Calculated properties

Crystal & Functional & Interface energy [J/m²] \\
\hline
Zr on GaAs(110) & r²SCAN & -1.57 \\
Hf$_{3}$Ge$_{2}$/O-terminated diamond(100) & r²SCAN & -4.69 \\
NiSb$_{2}$/β-Ga$_{2}$O$_{3}$(001) & r²SCAN & 1.74 \\
ZrIr$_{2}$/SiGe(110) & r²SCAN & 0.25 \\
TiRh$_{3}$/4H-SiC(000$\bar{1}$) & r²SCAN & 0.67 \\
VIr3 on SiGe(110) & r²SCAN & 0.22 \\
PtIn$_{2}$/GaSb(100) & r²SCAN & 0.58 \\
Nb$_{5}$Sb$_{4}$/Si(111) & r²SCAN & 0.61 \\
Gd$_{3}$Si$_{5}$/AlAs(001) & r²SCAN & -0.13 \\
ZrN/AlGaN$_{2}$(000$\bar{1}$) & r²SCAN & 0.80 \\
CoSi$_{2}$/Si(100), with F segregated at the interface & r²SCAN & 0.32 \\
Ti5Si3 on GaAs(001) & r²SCAN & 0.533 \\